r²SCAN run on AlAu6Sr2 (Fm-3m) finished: per-atom electron population of the occupied Au(5d) states = 9.8, DOS-weighted average of E − EF over occupied Au 5d states = -4.59 eV, per-atom electron population of the occupied Al(3p) states = 2.7, DOS-weighted average of E − EF over occupied Al 3p states = -3.56 eV